DFT results

When CaSn₃O₄ (P6̄2c, hexagonal) is calculated with hybrid DFT (HSE06), the unit cell volume is 276.5 Å³ and the number of atoms in the cell is 16.
We ran DFT (r2SCAN) on Zr2BiAsSe2 (Cm) and found that its unit cell volume (Z = 2) is 272.4 Å³.
When Sc4HfN5 (Immm) is calculated with PET-OMAD-S (machine-learned potential), the volume of the conventional unit cell is 223.0 Å³ and the number of atoms in the cell is 20.
When Li2Sn5 (P4/mbm) is calculated with PET-OMat-S (machine-learned potential), the conventional cell volume is 335.8 Å³ and the number of atoms in the cell is 14.
We ran DFT (r2SCAN) on BaBeGeO₄ (P6₃, hexagonal) and found that its conventional cell volume is 581.3 Å³, its number of formula units Z is 6 and its volume per atom is 13.84 Å³.
We ran DFT-PBEsol on In₂Al₂AsSb₃ (P4̄m2, tetragonal) and found that its cell volume is 241.6 Å³ and its number of atoms in the cell is 8.
We ran DFT (r2SCAN) on Rb₂CsTcO₄ (I4̄, tetragonal) and found that its unit cell volume (16 atoms) is 358.2 Å³.
When Mo5InB5 (I-4m2) is calculated with DFT (r2SCAN), the volume of the unit cell (88 atoms) is 1023 Å³.
We ran DFT (r2SCAN) on Sr₆In₂O (Fm3̄m, cubic) and found that its cell volume (Z = 4) is 1209 Å³.
When trimanganese silicide (Pmm2, orthorhombic) is calculated with DFT (r2SCAN), the unit cell volume is 51.84 Å³ and the number of formula units Z is 1.
When Sc₂YN₃ (P3̄m1, trigonal) is calculated with DFT-PBEsol, the conventional cell volume is 73.23 Å³ and the number of formula units Z is 1.
We ran DFT-PBEsol on MgNb2Pt4Zn (R-3m) and found that its unit cell volume (hexagonal axes) is 379.8 Å³ and its number of formula units Z is 3.
We ran hybrid DFT (HSE06) on Sc₄V₂O₉ (P3̄c1, trigonal) and found that its cell volume (30 atoms) is 333.6 Å³ and its volume per atom is 11.12 Å³.
When Li₉Bi₂Sb (Immm, orthorhombic) is calculated with PET-OMAD-S (machine-learned potential), the unit-cell volume (Z = 2) is 430.3 Å³.
When Ti₆TaAl₅ (Cmmm, orthorhombic) is calculated with optPBE-vdW, the unit cell volume is 396.6 Å³ and the number of atoms in the cell is 24.
We ran DFT (r2SCAN) on Si₂SnGe (P31m, trigonal) and found that its unit cell volume is 289.0 Å³ and its number of formula units Z is 3.
When KSr₅Ti₄NbVN₁₂ (P4mm, tetragonal) is calculated with DFT (r2SCAN), the cell volume V is 351.6 Å³, the number of formula units Z is 1 and the volume per atom is 14.65 Å³.
When CaPbCl₄ (P4/mmm, tetragonal) is calculated with r2SCAN-L, the unit cell volume is 159.1 Å³ and the number of atoms in the cell is 6.
We ran DFT (r2SCAN) on Mg₂LaTaO₆ (R3̄, rhombohedral) and found that its unit-cell volume (hexagonal axes) is 385.8 Å³ and its number of formula units Z is 3.
We ran vdW-DF-cx on gallium(II) selenide (P3̄m1, trigonal) and found that its cell volume is 98.08 Å³, its number of formula units Z is 2 and its volume per atom is 24.52 Å³.
When Ca₂MnTaO₆ (P2₁/m, monoclinic) is calculated with DFT (r2SCAN), the conventional cell volume is 235.0 Å³, the number of atoms in the cell is 20 and the volume per atom is 11.75 Å³.
When Hf₅ZrN₆ (C2/m, monoclinic) is calculated with PET-OMAD-S (machine-learned potential), the volume of the unit cell (Z = 2) is 274.5 Å³.
When InAlTe₃ (Cc, monoclinic) is calculated with r2SCAN+rVV10, the unit-cell volume (Z = 4) is 679.0 Å³ and the volume per atom is 33.95 Å³.
We ran DFT-PBEsol on LaPt4Si (Cmmm) and found that its volume of the unit cell is 211.1 Å³ and its number of formula units Z is 2.